Simulation summary

CuInSnTe<sub>4</sub> (I-4) / r²SCAN+rVV10 / unit-cell volume (Z = 2) 456.8 Å³ / volume per atom 32.63 Å³
NbO<sub>2</sub>I (Ama2) / r²SCAN+rVV10 / unit-cell volume 337.6 Å³ / number of formula units Z 4
AgSbS2 (Pnma) / r2SCAN meta-GGA / unit-cell volume (16 atoms) 382.4 Å³
AgCu2Al2 (P3m1) / HSE06 hybrid DFT / unit-cell volume 76.68 Å³ / number of formula units Z 1
rock-salt InN / GFN1-xTB (tight binding) / unit-cell volume (8 atoms) 114.6 Å³
Ti3C (P-3m1) / r2SCAN meta-GGA / unit-cell volume 458.2 Å³ / number of atoms in the cell 32
NaCl-type CaTe / DFT (PBEsol) / unit-cell volume (Z = 4) 249.9 Å³ / volume per atom 31.24 Å³
Ca3ZnCd3 (Imm2) / r2SCAN meta-GGA / unit-cell volume (Z = 2) 378.3 Å³